crystal, symmetry, method, result
AlTe2 (aluminum telluride), "R-3m, #166", r²SCAN+rVV10, "cell volume (hexagonal axes, Z = 6) 581.8 Å³"
CoTeSe2, "P21/m, #11", r²SCAN+rVV10, cell volume 181.8 Å³; number of atoms in the cell 8
CaGe2O3, "Pnma, #62", HSE06+D3, cell volume 371.8 Å³; number of atoms in the cell 24; volume per atom 15.49 Å³
demicheleite-(Br) (bismuth sulfobromide), "Pnma, #62", r²SCAN+D4, cell volume (Z = 4) 333.1 Å³
intermetallic TaW2Mo, "C2/c, #15", r²SCAN, cell volume 261.2 Å³; number of atoms in the cell 16; volume per atom 16.33 Å³
Pb2SnHg2S5, R3m, PET-MAD-S 1.6 (machine-learned potential), cell volume (hexagonal axes) 718.8 Å³; number of atoms in the cell 30; volume per atom 23.96 Å³
CuAu-ordered GaAlAs2, -, GGA-PBE, cell volume 94.65 Å³; number of formula units Z 1
AgGaP2Se6, P-31c, r²SCAN+D3(BJ), cell volume 468.3 Å³; number of formula units Z 2